Calculated properties

| crystal | symmetry | system | theory | result | experimental value |
|---|---|---|---|---|---|
| ZrTi3N4 | Pm-3m | - | PBEsol | E_form -1.89 eV per atom | - |
| Li3Ce3BeB2 | P-62m | - | r2SCAN | E_form 0.14 eV per atom | - |
| Ag3SbS4 | I-42m | ion: Ag, by: vacancy, directions: 1 | a learned potential (on structures that it relaxed and DFT didn't) | MLIP energy barrier for silver migration via the vacancy mechanism 0.42 eV | - |
| NaGa4 | I4/mmm | - | r2SCAN | density 5.12 g/cc; energy relative to the most stable decomposition products -33 meV atom⁻¹; energy of cohesion 2.67 eV per atom; electronic density of states at the Fermi level N(EF) 0.18 per eV per atom | - |
| Mn3Co2NiAs3 | Amm2 | - | r2SCAN | magnetic moment per atom 1.09 μB per atom | - |
| Mn4F11 | P1 | - | r2SCAN+U | calculated minimum vertical gap between the valence and conduction bands 0.50 eV | - |
| MoTe4Br | - | free-standing 2D crystal, uniaxial strain of +1% in the sheet plane, transverse to the shortest primitive vector | SevenNet-0 (machine-learned potential) | strain-induced change in total energy 0.119 meV atom⁻¹; in-plane uniaxial stress (+ tensile, − compressive) 0.088 N/m | - |
| CaRhSi | Pnma | - | r2SCAN | ⟨σ_abs⟩/V over the 700–1350 nm band for a small sphere in H₂O 6.7 μm² per μm³; ⟨σ_abs⟩/V over the 400–700 nm band for a small sphere in H₂O 20.8 μm² per μm³ | - |
| K2PH2 | Imm2 | start: HSE06 | G0W0 from HSE06 | smallest direct quasiparticle gap from G0W0 on top of HSE06 3.00 eV; Eg^dir − Eg (HSE06+G0W0) 0.00 eV | - |
| Cs3CuCl5 | P-1 | - | r2SCAN+rVV10 | density 3.86 g/cc; energy relative to the most stable decomposition products 54 meV atom⁻¹; energy of cohesion 3.26 eV per atom | - |
| rock-salt SrSe | Fm-3m | under 8 GPa | PBEsol | a-axis length 5.924 Å; density 5.322 g/cc; ⟨dNN⟩ 2.962 Å; d_min(Se–first shell) 2.962 Å; longest Se–X distance (X = first-shell neighbor) 2.962 Å; relative volume change -12.35 % | SrSe (Fm-3m) at ambient pressure: density = 4.54 g/cm³; SrSe (cF8, Fm-3m) at ambient pressure: a = 6.23 Å |
| Na5V3O8 | P1 | - | r2SCAN+rVV10 | E_form -2.32 eV per atom | - |